Simulation summary

With HSE06 + SOC, we obtain for valence-band holes in monoclinic Sr2Zn3(PO4)2(TeO3)2 [P21/c] (remark: The holes are so heavy that they may hop rather than move in bands, which the calculation assumes) a highest power factor over relaxation time (300 K) of 6.7 ×10¹⁰ W/(m K² s), a highest power factor over relaxation time (600 K) of 5.4 ×10¹⁰ W/(m K² s) and a highest power factor over relaxation time (900 K) of 4.7 ×10¹⁰ W/(m K² s).